DFT results

ZrP$_{2}$ (Pnma) by r²SCAN+SOC (remark: The undoped crystal's own electrons and holes change the coefficient by 10 μV/K or more up to 10²¹ per cm³ at 300 K, up to 10²¹ at 600 K and up to 10²¹ at 900 K, and the second set's often at heavier doping and lower temperature too. Those values, of which some even have their sign reversed, hang on the overlap, and on giving electrons and holes the same relaxation time. r2SCAN can close a real gap. HSE06 gives these bands no gap) -> intrinsic electrical conductivity divided by the relaxation time at 300 K 100 ×10¹⁸ per Ω m s, intrinsic electrical conductivity divided by the relaxation time at 600 K 100 ×10¹⁸ per Ω m s, intrinsic electrical conductivity divided by the relaxation time at 900 K 100 ×10¹⁸ per Ω m s
Cu$_{2}$CdGeTe$_{2}$Se$_{2}$ (C2) by r²SCAN+SOC (remark: The undoped crystal's own electrons and holes change the coefficient by 10 μV/K or more up to 10¹⁸ per cm³ at 300 K, up to 10¹⁹ at 600 K and up to 10²⁰ at 900 K, and the second set's often at heavier doping and lower temperature too. Those values, of which some even have their sign reversed, hang on the gap, and on giving electrons and holes the same relaxation time. r2SCAN usually makes a gap too narrow. HSE06 gives these bands a gap of 0.69 eV) -> undoped electrical conductivity over relaxation time along the best-conducting direction at 300 K 0.068 ×10¹⁸ per Ω m s, undoped electrical conductivity over relaxation time along the best-conducting direction at 600 K 0.60 ×10¹⁸ per Ω m s, undoped electrical conductivity over relaxation time along the best-conducting direction at 900 K 1.8 ×10¹⁸ per Ω m s, undoped conductivity-to-relaxation-time ratio in the second most conductive principal direction at 300 K 0.058 ×10¹⁸ per Ω m s, undoped conductivity-to-relaxation-time ratio in the second most conductive principal direction at 600 K 0.55 ×10¹⁸ per Ω m s, undoped conductivity-to-relaxation-time ratio in the second most conductive principal direction at 900 K 1.8 ×10¹⁸ per Ω m s
BiInO4 (P2/c) by r²SCAN+SOC (remark: The undoped crystal's own electrons and holes change the coefficient by 10 μV/K or more up to 10¹⁹ per cm³ at 300 K, up to 10²⁰ at 600 K and up to 10²¹ at 900 K, and the second set's often at heavier doping and lower temperature too. Those values, of which some even have their sign reversed, hang on the gap, and on giving electrons and holes the same relaxation time. r2SCAN usually makes a gap too narrow. HSE06 gives these bands a gap of 1.16 eV) -> relaxation-time-normalized conductivity at 300 K (undoped, third-highest principal value) 0.035 ×10¹⁸ per Ω m s, relaxation-time-normalized conductivity at 600 K (undoped, third-highest principal value) 1.0 ×10¹⁸ per Ω m s, relaxation-time-normalized conductivity at 900 K (undoped, third-highest principal value) 3.2 ×10¹⁸ per Ω m s
BiMgO$_{3}$ (Pnma) by r²SCAN+SOC (remark: The undoped crystal's own electrons and holes change the coefficient by 10 μV/K or more up to 10²¹ per cm³ at 300 K, up to 10²¹ at 600 K and up to 10²¹ at 900 K, and the second set's often at heavier doping and lower temperature too. Those values hang on the overlap, and on giving electrons and holes the same relaxation time. r2SCAN can close a real gap. HSE06 gives these bands no gap) -> undoped conductivity σ along lattice vector a divided by scattering time τ at 300 K 76 ×10¹⁸ per Ω m s, undoped conductivity σ along lattice vector a divided by scattering time τ at 600 K 96 ×10¹⁸ per Ω m s, undoped conductivity σ along lattice vector a divided by scattering time τ at 900 K 100 ×10¹⁸ per Ω m s, σ$_{bb}$/τ at zero doping and T = 300 K 29 ×10¹⁸ per Ω m s, σ$_{bb}$/τ at zero doping and T = 600 K 34 ×10¹⁸ per Ω m s, σ$_{bb}$/τ at zero doping and T = 900 K 38 ×10¹⁸ per Ω m s